Calculated properties

With r2SCAN meta-GGA, we obtain for Na2BeSiSe4 (I-4, #82) an energy above hull of 26 meV/atom, a cohesive energy of 3.56 eV/atom and a density of 3.53 g/cm³.